Computed values

| formula | space group | case | functional | result |
|---|---|---|---|---|
| In0.244Al0.756As | F-43m | random alloy | DFT-HSE06 | bandgap calculated with spin–orbit coupling (SOC) 1.97 eV; calculated minimum direct energy gap 2.22 eV; calculated band gap bowing parameter 0.12 eV |
| ScNi4Au | F-43m | - | DFT-r2SCAN | bandgap calculated with spin–orbit coupling (SOC) 0.00 eV |